V3Mn4Co (space group P4/mmm)
functional: r2SCAN
volume: 13 Å³ per atom

VRh2Si (space group I4/mmm)
functional: r2SCAN
volume: 13 Å³ per atom